{"compound": "potassium silver vanadium bromide (KAgVBr6)", "space_group": "C2", "method": "r2SCAN+U+rVV10", "electron effective mass [electron masses]": 11.00}
{"compound": "yttrium manganese sulfide (YMn2S4)", "space_group": "P-1", "method": "r2SCAN meta-GGA", "nearest neighbours (Mn–S) [Å]": 2.39, "nearest neighbours (Y–S) [Å]": 2.68}
{"compound": "NiSbF(021) surface", "space_group": "Pmmn", "system": "NiSb-terminated, with 2 F beneath", "method": "r2SCAN meta-GGA", "work function [eV]": 5.17}
{"compound": "rubidium potassium mercury antimonide (RbKHgSb)", "space_group": "P-6m2", "method": "SevenNet-l3i5 (machine-learned potential)", "lowest optical phonon at the zone centre (negative if imaginary) [cm⁻¹]": 24.02}
{"compound": "C22H14", "space_group": "P21", "system": "C-site N (N_C), at (0.4, 0.46, 0.58), Wyckoff 2a", "method": "r2SCAN+rVV10 with HSE06 band edges", "emission width at 300 K (electron capture at charge +1) [eV]": 0.35}
{"compound": "francium potassium scandium fluoride (Fr2KScF6)", "space_group": "Fm-3m", "method": "r2SCAN meta-GGA", "shear modulus [GPa]": 18.4, "Young's modulus [GPa]": 47.5, "Poisson ratio": 0.29, "density [g/cm³]": 5.38, "hydrostatic bulk modulus [GPa]": 37.2, "universal anisotropy index": 0.28}
{"compound": "strontium zinc bismuth phosphide (Sr2ZnBiP)", "space_group": "P21/m", "system": "Bi-site C (C_Bi)", "method": "r2SCAN+rVV10 with HSE06 band edges", "transition level above valence band (0/-1) [eV]": 0.01, "transition level below conduction band (0/-1) [eV]": 0.83}
{"compound": "Y-Pt-Al compound YPtAl4", "space_group": "Cmcm", "method": "r2SCAN meta-GGA", "states at the Fermi level [per eV per atom]": 0.31}
{"compound": "niobium boride (NbB2)", "space_group": "R-3m", "observed": "NbB2 (P6/mmm): formation enthalpy = -60 kcal/mol (298 K)", "method": "HSE06 hybrid DFT", "remark": "doubtful: it includes the strain energy of another functional's geometry", "formation energy [eV per atom]": -0.74}
{"compound": "Cr-Rh compound Cr3Rh", "space_group": "Pm-3n", "method": "r2SCAN meta-GGA", "rms displacement along one axis at 0 K (Cr) [Å]": 0.042, "rms displacement along one axis at 0 K (Rh) [Å]": 0.035}
{"compound": "Ca2VO4Cl", "space_group": "Pbcm", "method": "HSE06 hybrid DFT", "computed band gap [eV]": 4.93}
{"compound": "Hf-Ti-Sn compound HfTi2Sn", "space_group": "Cmcm", "method": "r2SCAN meta-GGA", "computed band gap with spin-orbit coupling [eV]": 0.00}
{"compound": "Ce-Pu-Co compound CePu4Co3", "space_group": "P4/mbm", "method": "r2SCAN meta-GGA", "magnetic moment [μB per atom]": 0.04}
{"compound": "potassium barium tantalum oxide (KBaTa2O6)", "space_group": "I4/mmm", "system": "O-site C (C_O), 1 in every 18 substituted", "method": "r2SCAN+D3(BJ)", "substitution energy [eV]": 6.27}
{"compound": "AlSiO glass (atomic ratio Al:Si:O = 25:12.5:62.5)", "system": "O-site N (N_O)", "method": "HSE06 hybrid DFT", "remark": "this method failed its lab check; a learned potential made the glass; HSE06 spreads holes too much in silica", "standard deviation over sites of the transition level above valence band (+1/0) [eV]": 0.60, "standard deviation over sites of the transition level above valence band (0/-1) [eV]": 0.34, "standard deviation over sites of the transition level above valence band (+1/-1) [eV]": 0.39}
{"compound": "Ta-V-Mn compound TaV4Mn5", "space_group": "P4/mmm", "method": "r2SCAN meta-GGA", "shear modulus [GPa]": 75.5, "Young's modulus [GPa]": 183, "Poisson ratio": 0.21, "density [g/cm³]": 8.03, "hydrostatic bulk modulus [GPa]": 105, "universal anisotropy index": 0.35}
{"compound": "cesium vanadium oxide (Cs2V4O9)", "space_group": "P42/m", "system": "calculated at 300 K", "method": "r2SCAN+U", "median free path (heat carriers) [nm]": 3.2, "median speed (heat carriers) [km/s]": 1.8, "median lifetime (heat carriers) [ps]": 2.3}
{"compound": "Mn0.25Co0.75Pt3", "space_group": "Pm-3m", "system": "randomly mixed alloy", "method": "r2SCAN meta-GGA", "volume [Å³ per atom]": 14.6}
{"compound": "zirconium indium carbide (Zr2InC)", "space_group": "R3m", "method": "BEEF-vdW", "computed band gap [eV]": 0.00}
{"compound": "2H-LiNbS2", "system": "hole carriers", "method": "r2SCAN+SOC", "remark": "The undoped crystal's own electrons and holes change the coefficient by 10 μV/K or more up to 10¹⁸ per cm³ at 900 K, and the second set's often at heavier doping and lower temperature too. Those values hang on the gap, and on giving electrons and holes the same relaxation time. r2SCAN usually makes a gap too narrow. HSE06 gives these bands a gap of 1.14 eV", "Seebeck coefficient at 300 K (doping 1e+18 per cm³) [μV/K]": 417, "Seebeck coefficient at 300 K (doping 1e+19 per cm³) [μV/K]": 224, "Seebeck coefficient at 300 K (doping 1e+20 per cm³) [μV/K]": 76}
{"compound": "Sr-Pd-Pt-Bi compound Sr2PdPtBi2", "space_group": "Pc", "method": "r2SCAN meta-GGA", "computed band gap [eV]": 0.00}
{"compound": "calcium scandium magnesium oxide (Ca2ScMgO)", "space_group": "P4/mmm", "method": "r2SCAN meta-GGA", "quadrupole coupling size (Sc) [MHz]": 46.3, "highest NQR line (Sc) [MHz]": 9.91, "field gradient Vzz (Mg) [×10²¹ V/m²]": 1.00, "field gradient's asymmetry (Mg)": 0.00, "quadrupole coupling size (Mg) [MHz]": 4.79, "highest NQR line (Mg) [MHz]": 1.44}
{"compound": "Rb2PtS2(011)/hexagonal cadmium sulfide (10-10)", "method": "r2SCAN+rVV10", "work of separation [J/m²]": 0.44, "shortest distance across [Å]": 2.60, "interface dipole [eV]": -1.79}
{"compound": "Nb-Ru-Al compound Nb2RuAl3", "space_group": "R-3m", "method": "DFT (PBEsol)", "bulk modulus [GPa]": 177}